DFT results

Formula	Symmetry	Method	Remark	Result
AgIrS2	P63/mmc	r²SCAN shifted to the HSE06 gap	-	real part of the refractive index at 589 nm with the electric field perpendicular to c 3.52; index of refraction along c at a wavelength of 589 nm 4.19
a-Si0.6P0.4O2.2/ML WS2 heterojunction	-	r²SCAN with hybrid band edges	a learned potential made the glass; this method failed its lab check	conduction band offset (Si0.6P0.4O2.2 relative to WS2) 2.671 eV; valence band offset (hole barrier) 4.995 eV
Ca(OH)At	C2/m	r²SCAN shifted to the HSE06 gap	-	absorption threshold for vertical transitions at α = 1 μm⁻¹ 3.74 eV; theoretical absorption threshold measured from the band-gap energy 0.30 eV; absorption threshold for vertical transitions at α = 10 μm⁻¹ 4.69 eV; α_dir(589 nm) 0.00 per μm; ideal solar cell efficiency for a 0.5 μm thick absorber with direct absorption only 0.4 %
Cl2I4K2Sn	C2/m	r²SCAN	-	lowest zone-center optical phonon frequency (negative if imaginary) -28.52 cm-1